When zincblende GeC is calculated with HSEsol, the calculated direct band gap is 4.75 eV and the D_calc is 6.03 g/cm^3.
We ran r2SCAN+rVV10 on Ta2O5-BaO-TiO2-GeO2 glass (molar ratio 25:38.7:21.2:15) (remark: a learned potential made the glass) and found that its Cahill–Pohl κ_min at room temperature is 0.67 W/(m·K), its Cahill-Pohl minimum thermal conductivity at high temperature is 0.71 W/(m·K), its compressional wave velocity is 3.84 km s⁻¹ and its shear wave speed is 1.99 km s⁻¹.
We ran DFT (r2SCAN) on InGa2Sn4 (Cmmm, #65) and found that its Fermi-level density of states g(EF) in the presence of SOC is 0.48 per eV per atom.
We ran SCAN on pyrite-type GeN2 (Pa-3, #205) and found that its calculated minimum direct energy gap is 3.358 eV.
When CuBiO2 (P6_3/mmc, #194) is calculated with N12-SX (remark: doubtful: the result may have an error that comes from the set-up or the analysis), the photon energy at which the absorption coefficient reaches 10 μm⁻¹ is 3.782 eV, the reflectance (589 nm) is 16.58 %, the refractive index at a wavelength of 589 nm is 2.374, the refractive index at a wavelength of 193 nm is 2.415 and the Im(ñ) at 193 nm is 1.226.
We ran DFT (r2SCAN) on CoPdPt3 (C2/m, #12) and found that its Co 3d contribution to N(EF) in states per eV per Co atom is 0.66, its Pd 4d contribution to N(EF) in states per eV per Pd atom is 0.95 and its Pt 5d contribution to N(EF) in states per eV per Pt atom is 0.98.
When K2SiS4 (C2/m, #12) is calculated with r2SCAN+rVV10, the ΔE(VB1–VB2) is 0.02 eV.
We ran DFT (r2SCAN) on SrZn6Al4 (P-6m2, #187) and found that its ΔEf is -0.08 eV per atom.
When Ag2InCl5 (Cm, #8) is calculated with r2SCAN+rVV10, the ΔE_hull is 85 meV per atom, the cohesive energy is 2.92 eV per atom and the D_calc is 4.10 g/cm^3.
When Rb2ZnSn (Cmcm, #63) is calculated with DFT (r2SCAN), the ΔE(VB1–VB2) is 0.53 eV.
When Sr2MgCu2 (Immm) is calculated with DFT (r2SCAN), the plasma frequency is 4.28 eV, the rms Fermi velocity ⟨v_F²⟩^(1/2) is 5.83 ×10⁵ m/s, the ρ0λ product is 17.0 ×10⁻¹⁶ Ω m², the ωp,min is 3.32 eV, the largest intraband plasma frequency is 4.74 eV and the ρλ along the most favorable axis is 14.4 ×10⁻¹⁶ Ω m².
When Ca4FeAl5Si6O24(OH)2 (Pm, #6) is calculated with r2SCAN+U, the first-neighbor distance r(H–O) is 0.97 angstrom, the first-neighbor distance r(Si–O) is 1.57 angstrom, the first-neighbor distance r(Al–O) is 1.78 angstrom, the first-neighbor distance r(Fe–O) is 1.89 angstrom and the first-neighbor distance r(Ca–O) is 2.24 angstrom.
We ran DFT (r2SCAN) on BaCo2Ge2 (Fddd) and found that its ΔEf is -0.29 eV per atom.
We ran r2SCAN+D3(BJ) on ScTiP2 (R-3m) (at 10 GPa) and found that its mean density of states in a window of roughly ±0.2 eV centred on EF is 0.451 states/eV per atom and its mean carrier speed at the Fermi energy is 4.937 10⁵ m/s.
We ran DFT-PBEsol on CdZnSSe (P-6m2, #187) and found that its lowest optical phonon frequency at Γ (imaginary shown as negative) is 10.67 cm^-1.
We ran sX-LDA on In3Al2As5 (Imm2) and found that its calculated minimum direct energy gap is 0.872 eV.
We ran r2SCAN + SOC on electrons in TiNbSbO6 (P-1) and found that its thermopower S with 1e+18 carriers/cm³ at room temperature is -750 uV/K, its thermopower S with 1e+19 carriers/cm³ at room temperature is -552 uV/K, its thermopower S with 1e+20 carriers/cm³ at room temperature is -357 uV/K and its thermopower S with 1e+21 carriers/cm³ at room temperature is -174 uV/K.
We ran r2SCAN+rVV10 on K2Hg2Bi (Immm, #71) and found that its plasma frequency is 4.04 eV, its rms Fermi velocity ⟨v_F²⟩^(1/2) is 8.72 ×10⁵ m/s, its ρ0λ product is 29.3 ×10⁻¹⁶ Ω m², its ωp,min is 0.45 eV, its largest intraband plasma frequency is 5.16 eV and its ρλ along the most favorable axis is 19.1 ×10⁻¹⁶ Ω m².
We ran HSE06+D3 on BaCuO2 (C2) and found that its ΔEf is -1.48 eV per atom.
When In2SSe2 (R3m, #160) is calculated with GW (G0W0@r2SCAN), the calculated energy gap is 0.86 eV.
When Zn3Ge (Pm-3m, #221) is calculated with WC, the calculated energy gap is 0.00 eV.
We ran MACE-MPA-0 (machine-learned potential) on RbHg4P3 (R-3m, #166) and found that its ΔEf is 0.05 eV per atom.
We ran DFT (r2SCAN) on MgSnO3 (R3c, #161) and found that its ab-plane effective electron mass is 0.34 m_0 and its electron effective mass along c is 0.32 m_0.
When Ra3GaN3 (P6_3/m, #176) is calculated with hybrid DFT (HSE06), the calculated energy gap is 0.46 eV.